Simulation summary

BrCdS₂Sb in C2/m, no. 12, T = 300 K; r2SCAN+rVV10; median mean free path of heat-carrying phonons 8.5 nm; thermal-conductivity-weighted median phonon group velocity 1.8 km s⁻¹; median lifetime of heat-carrying phonons 5.1 ps
FeMoTa₄ in P3̄m1, no. 164; r²SCAN; hyperbolic bandwidth 0.00 eV; chroma 5; lightness index L* 83; a* (redness/greenness) 0.00; b* color value (+ yellow, − blue) 5; minimum plasma frequency over polarization directions 3.40 eV
ordered Ba₀.₅Sr₁.₅LaO₃ in C2, no. 5; SevenNet-l3i5 (machine-learned potential); volume 18.1 Å^3/atom
Cl₆HgK₂Mn in P1̄, no. 2, (1 1 0) facet, 10.8 Å slab; PBEsol (remark: not the ground state); surface energy per unit area 0.11 J/m^2
KUI2Br8 in P-1; r2SCAN+rVV10 shifted to the HSE06 gap; refractive index (589 nm, 34° from c) 1.97; index of refraction at 27° to the a-axis for a wavelength of 589 nm 2.03; refractive index at 589 nm in a direction 39° from the b axis 2.88
AsBBaO₅ in P3₁21, no. 152, (112̄0) facet, outermost layer half a plane of O, subsurface BaAs (out of BaBAs), 2 O and 2 B, from the bulk band edges; HSE06; valence band maximum below the vacuum level 8.06 eV
HfNi₂Sc in Fm3̄m, no. 225; r²SCAN; bulk modulus 141 GPa
GaO₂Tl in Ima2, no. 46; r²SCAN; crystallographic density Dx 8.09 g/cm³; E_compound − E_competing phases -17 meV/atom; cohesive energy per atom 4.22 eV per atom
Ba₂Bi₆Zn in C2/m, no. 12; r2SCAN+rVV10; volume 32.5 Å^3/atom
Al₁₈Mg₃Ta₂ in Fd3̄m, no. 227, (1 1 0) facet, outermost layer Mg₂Al₀.₅ (out of Mg₂TaAl₄), subsurface 3 Al; r²SCAN; E_vac − EF 4.10 eV
Ga₂I₆Pb in R3, no. 146; r2SCAN+rVV10; electric field gradient (EFG) Vzz at lead nuclei -3.63 ×10²¹ V/m²; EFG asymmetry parameter η at the Pb site 0.00
Tl2VBr5Cl in I4mm; r2SCAN+U+rVV10; E_above_hull 23 meV/atom; crystallographic density Dx 5.79 g/cm³; E_form (SOC) -0.925 eV per atom
C10H16ClN3O3 in P-1; r2SCAN+rVV10 shifted to the HSE06 gap; long-wavelength limit of the optical refractive index n∞ 1.84; ε_inf 3.40; refractive index at 589 nm 2.04; Δn (long-wavelength limit) 0.600; birefringence Δn at 589 nm 1.019; energy at which direct absorption first reaches 1 per micrometre 2.67 eV
CdSeTe₂Zn₂ in P3m1, no. 156, uniaxial strain ε = -0.75% along [112̄0]; MACE-MPA-0 (machine-learned potential); E(ε) − E(0) 0.246 meV/atom; tension-positive uniaxial stress -0.351 GPa
Be₂H₆Mg in Ibam, no. 72; HSE06; calculated lowest direct bandgap 6.28 eV; bandgap calculated with spin–orbit coupling (SOC) 6.28 eV
CaPtGe2 in Cmcm, (100) surface, ending in CaPtGe2 over CaPtGe2; r²SCAN; E_vac − EF 4.03 eV
ordered BeSn₀.₅Ge₀.₅P₂ in I4̄, no. 82, -1% (001) biaxial strain; r²SCAN (remark: without LO-TO splitting); highest Γ-point phonon frequency 606 cm^-1
CaF₆Ni₂ in P3̄1m, no. 162; r2SCAN+U; one-dimensional r.m.s. amplitude of vibration of calcium atoms at 0 K 0.048 Å; one-dimensional r.m.s. amplitude of vibration of nickel atoms at 0 K 0.042 Å; one-dimensional r.m.s. amplitude of vibration of fluorine atoms at 0 K 0.063 Å
LiTiRhPb in F-43m; BLYP; bulk modulus 100 GPa
Al₂Co₃Fe in P3̄m1, no. 164, (0001) facet; r2SCAN+rVV10; surface energy per unit area 2.81 J/m^2
CuGa₅ in P2₁/m, no. 11; r²SCAN; unscreened plasma energy of the conduction electrons 6.46 eV; unscreened plasma energy (minimum over polarisation directions) 5.41 eV; energy of the lowest-lying plasmon 14.04 eV; plasmonic quality factor −ε1/ε2 at 633 nm 0.38; solar energy absorption of an opaque layer 24 %; light transmittance τv of a 10 nm layer 10 %
NaNp₂S₆Tl₃ in C2/m, no. 12; r2SCAN+rVV10; ⟨V_Bader⟩(Na) 9.3 Å³; ⟨V_Bader⟩(Tl) 29.6 Å³; ⟨V_Bader⟩(Np) 19.4 Å³; ⟨V_Bader⟩(S) 29.3 Å³
CeCr₆S₈ in R3̄, no. 148; r²SCAN; largest spin magnetic moment in an atom-centered sphere 2.88 μB
Ca3Ac2PuN6 in C2/m; r2SCAN shifted to the HSE06 gap; calculated absorption onset relative to the band gap 0.10 eV; energy at which direct absorption first reaches 10 per micrometre 1.85 eV; 589 nm absorption coefficient due to k-conserving transitions 5.8 per μm; maximum theoretical PV efficiency for a 0.5-micrometer-thick absorber (direct absorption only) 24.6 %